{"compound": "IrLa2Ni3Sn4", "space_group": "#115", "method": "DFT-r2SCAN", "sizes of spin moments (with spin-orbit coupling, Ir) [μB]": 0.20, "net spin moment (with spin-orbit coupling) [μB per formula unit]": 0.75}
{"compound": "CoMgSb", "space_group": "#129", "method": "DFT-r2SCAN", "sizes of spin moments (with spin-orbit coupling, Co) [μB]": 1.01}
{"compound": "Cu4HfTi", "space_group": "#65", "method": "DFT-r2SCAN", "sizes of spin moments (with spin-orbit coupling, Ti) [μB]": 0.67}
{"compound": "CoNi14Ta", "space_group": "#38", "method": "DFT-r2SCAN", "sizes of spin moments (with spin-orbit coupling, Ta) [μB]": 0.17, "sizes of spin moments (with spin-orbit coupling, Co) [μB]": 1.55, "net spin moment (with spin-orbit coupling) [μB per formula unit]": 9.60}
{"compound": "FePt2Sn4", "space_group": "#166", "method": "DFT-r2SCAN", "sizes of spin moments (with spin-orbit coupling, Fe) [μB]": 2.85}
{"compound": "InUI6", "space_group": "C2/m", "method": "r2SCAN+rVV10", "sizes of spin moments (with spin-orbit coupling, U) [μB]": 2.43, "net spin moment (with spin-orbit coupling) [μB per formula unit]": 2.84}
{"compound": "F7HfPu", "space_group": "#4", "method": "r2SCAN+U", "sizes of spin moments (with spin-orbit coupling, Pu) [μB]": 4.24, "net spin moment (with spin-orbit coupling) [μB per formula unit]": 4.85}
{"compound": "V2W2Al", "space_group": "C2/m", "method": "DFT-r2SCAN", "sizes of spin moments (with spin-orbit coupling, V) [μB]": 0.30}
{"compound": "F4KNp", "space_group": "#65", "method": "r2SCAN+U", "sizes of spin moments (with spin-orbit coupling, Np) [μB]": 3.42}
{"compound": "AtCrO6Sr", "space_group": "#149", "method": "DFT-r2SCAN", "sizes of spin moments (with spin-orbit coupling, Cr) [μB]": 1.78}
{"compound": "BaCuNpS4", "space_group": "#11", "method": "DFT-r2SCAN", "sizes of spin moments (with spin-orbit coupling, Np) [μB]": 2.93, "net spin moment (with spin-orbit coupling) [μB per formula unit]": 3.11}
{"compound": "CoFeSnTi", "space_group": "#216", "method": "DFT-r2SCAN", "sizes of spin moments (with spin-orbit coupling, Fe) [μB]": 1.78, "sizes of spin moments (with spin-orbit coupling, Co) [μB]": 1.29}
{"compound": "Ag2MnSnTe4", "space_group": "Pmn21", "method": "r2SCAN+rVV10", "sizes of spin moments (with spin-orbit coupling, Mn) [μB]": 4.33}
{"compound": "CuF6Ir", "space_group": "#15", "method": "r2SCAN+U", "sizes of spin moments (with spin-orbit coupling, Cu) [μB]": 0.78}
{"compound": "AuI5Np", "space_group": "#15", "method": "r2SCAN+rVV10", "sizes of spin moments (with spin-orbit coupling, Np) [μB]": 3.01}
{"compound": "BaNiPu2S4", "space_group": "#63", "method": "DFT-r2SCAN", "sizes of spin moments (with spin-orbit coupling, Ni) [μB]": 0.27, "sizes of spin moments (with spin-orbit coupling, Pu) [μB]": 4.54}
{"compound": "PuB2", "space_group": "P6/mmm", "method": "DFT-r2SCAN", "sizes of spin moments (with spin-orbit coupling, Pu) [μB]": 3.90}
{"compound": "CePt2Zn", "space_group": "#194", "method": "DFT-r2SCAN", "sizes of spin moments (with spin-orbit coupling, Ce) [μB]": 0.61}
{"compound": "Cl6MgTlU", "space_group": "#163", "method": "r2SCAN+U", "sizes of spin moments (with spin-orbit coupling, U) [μB]": 2.61, "net spin moment (with spin-orbit coupling) [μB per formula unit]": 2.90}
{"compound": "Br5KLiNp", "space_group": "#15", "method": "r2SCAN+U", "sizes of spin moments (with spin-orbit coupling, Np) [μB]": 3.65, "net spin moment (with spin-orbit coupling) [μB per formula unit]": 3.88}
{"compound": "Fe2Ge2U", "space_group": "#139", "method": "DFT-r2SCAN", "sizes of spin moments (with spin-orbit coupling, U) [μB]": 2.28, "sizes of spin moments (with spin-orbit coupling, Fe) [μB]": 2.78, "net spin moment (with spin-orbit coupling) [μB per formula unit]": 2.70}
{"compound": "AmGa4La3O12", "space_group": "#6", "method": "DFT-r2SCAN", "sizes of spin moments (with spin-orbit coupling, Am) [μB]": 5.29, "net spin moment (with spin-orbit coupling) [μB per formula unit]": 5.83}
{"compound": "Tl3FeCl6", "space_group": "Cmc21", "method": "r2SCAN+U+rVV10", "sizes of spin moments (with spin-orbit coupling, Fe) [μB]": 3.87}
{"compound": "Na3Pu2Se6Th", "space_group": "#12", "method": "r2SCAN+rVV10", "sizes of spin moments (with spin-orbit coupling, Pu) [μB]": 4.90, "net spin moment (with spin-orbit coupling) [μB per formula unit]": 10.69}
{"compound": "Ca3N6Pu2U", "space_group": "#12", "method": "DFT-r2SCAN", "sizes of spin moments (with spin-orbit coupling, U) [μB]": 0.91, "sizes of spin moments (with spin-orbit coupling, Pu) [μB]": 3.81, "net spin moment (with spin-orbit coupling) [μB per formula unit]": 9.62}
{"compound": "Ba2NpF8", "space_group": "C2/m", "method": "r2SCAN+U", "sizes of spin moments (with spin-orbit coupling, Np) [μB]": 2.47, "net spin moment (with spin-orbit coupling) [μB per formula unit]": 2.88}
{"compound": "Ni4Pt4V", "space_group": "#139", "method": "DFT-r2SCAN", "sizes of spin moments (with spin-orbit coupling, V) [μB]": 0.33, "sizes of spin moments (with spin-orbit coupling, Ni) [μB]": 0.61, "sizes of spin moments (with spin-orbit coupling, Pt) [μB]": 0.17, "net spin moment (with spin-orbit coupling) [μB per formula unit]": 2.55}
{"compound": "CPu2S", "space_group": "#166", "method": "DFT-r2SCAN", "sizes of spin moments (with spin-orbit coupling, Pu) [μB]": 4.14, "sizes of spin moments (with spin-orbit coupling, C) [μB]": 0.34}
{"compound": "FrGdMnSe3", "space_group": "#63", "method": "r2SCAN+rVV10", "sizes of spin moments (with spin-orbit coupling, Gd) [μB]": 6.96, "sizes of spin moments (with spin-orbit coupling, Mn) [μB]": 4.14}
{"compound": "Fe4Ir5Ga", "space_group": "P4/mmm", "method": "DFT-r2SCAN", "sizes of spin moments (with spin-orbit coupling, Fe) [μB]": 3.35}
{"compound": "PbFePuO6", "space_group": "P-31c", "method": "r2SCAN+U", "sizes of spin moments (with spin-orbit coupling, Fe) [μB]": 3.95, "sizes of spin moments (with spin-orbit coupling, Pu) [μB]": 1.09, "sizes of spin moments (with spin-orbit coupling, O) [μB]": 0.08}
{"compound": "AmCm3Zr4O14", "space_group": "R-3m", "method": "DFT-r2SCAN", "sizes of spin moments (with spin-orbit coupling, Am) [μB]": 5.21, "sizes of spin moments (with spin-orbit coupling, Cm) [μB]": 6.20, "net spin moment (with spin-orbit coupling) [μB per formula unit]": 0.99}